Formula	Symmetry	System	observed	Theory	Remark	Result
Li2NbO3	C2/m	holes	-	r2SCAN + SOC	The undoped crystal's own electrons and holes change the coefficient by 10 μV/K or more up to 10¹⁸ per cm³ at 600 K and up to 10¹⁹ at 900 K, and the second set's often at heavier doping and lower temperature too. Those values hang on the gap, and on giving electrons and holes the same relaxation time. r2SCAN usually makes a gap too narrow. HSE06 gives these bands a gap of 1.64 eV	maximum power factor per unit relaxation time (PF/τ) at 300 K 8.8 ×10¹⁰ W/(m K² s); maximum power factor per unit relaxation time (PF/τ) at 600 K 22 ×10¹⁰ W/(m K² s); maximum power factor per unit relaxation time (PF/τ) at 900 K 29 ×10¹⁰ W/(m K² s)
Ba3SrAu3	P21/m	-	-	r2SCAN	-	N(EF) including spin-orbit coupling 0.67 per eV per atom
InAlO3	Pnma	-	-	r2SCAN	-	ε(0) 20.3
LiCl·H2O	Cmcm	substitutional F impurity at the O site, in the growth environment that most promotes this defect	-	r2SCAN with HSE06 band edges	-	midgap formation energy 2.43 eV
NbSeI	R3m	-	-	r2SCAN+rVV10	-	ab-plane effective electron mass 3.9 m_e; electron effective mass along c 3.7 m_e
hexagonal diamond elemental silicon	P63/mmc	Li interstitial	Si (Fd-3m): defect level below the conduction band = 0.029 eV (for Li, donor, interstitial, ion-implanted, annealed 410 C), defect level below the conduction band = 0.03 eV (for Li, interstitial donor)	r2SCAN with HSE06 band edges	-	(+/0) charge transition level above the VBM 0.94 eV; (+/0) charge transition level below the CBM 0.03 eV
CuGeAsS	R3m	-	-	r2SCAN	-	rigidity modulus 40 GPa; modulus of elasticity 102 GPa
Bi(SeO3)Br	P212121	-	-	r2SCAN	-	electric field gradient Vzz at Br -17.7 ×10²¹ V/m²; EFG asymmetry parameter η at the Br site 0.62; size of the Br NMR quadrupolar coupling CQ 132 MHz; highest ν_NQR(Br) 70.1 MHz
LaPd9Cu3	C2/m	-	-	r2SCAN	-	average net Bader charge per La atom 1.69 e; average net Bader charge per Pd atom -0.24 e; average net Bader charge per Cu atom 0.17 e
La2Rh2Au	P4/mbm	-	-	r2SCAN	-	a-axis lattice constant 7.509 Å; c lattice constant 3.947 Å; ρ 10.15 g/cm3; avg. NN distance rNN 2.843 Å; minimum nearest-neighbour distance 2.815 Å
SiO2(001) [P41212] on tetragonal Ca4P2O(001)	-	-	-	r2SCAN+rVV10	-	shortest distance across the interface 2.17 Å
La2Zn5Al(100) surface	Cmcm	-	-	r2SCAN+rVV10	-	E_vac − EF 3.66 eV
Ca2CuFeO3Se	P4/nmm	-	-	r2SCAN	-	hull distance 11 meV atom⁻¹; energy of cohesion 5.05 eV/atom; ρ 4.81 g/cm3
Ta5AlSb2	I4/mcm	-	-	PBEsol	-	formation energy per atom -0.16 eV/atom
amorphous In59Al33Si8 oxide	-	-	-	r2SCAN+rVV10	a learned potential made the glass	mean Born charge of Al 2.84 e; mean Born charge of In 3.23 e; mean Born charge of O -2.01 e; mean Born charge of Si 3.25 e
BaZnBi2	I4/mmm	-	-	r2SCAN+rVV10	-	absorption cross section per particle volume (C_abs/V) for a small sphere immersed in water, 400 to 700 nm 10 μm²/μm³; absorption cross section per particle volume (C_abs/V) for a small sphere immersed in water, 700 to 1350 nm 9.7 μm²/μm³